Computed values

Q: What does DFT-r2SCAN give for monoclinic Al6Ni5O14 (P2/m) (temperature: 300) (remark: without scattering by spins)?
A: The κ_L (avg., isotopically pure, 300 K, r2SCAN-BTE) is 17.32 W/mK.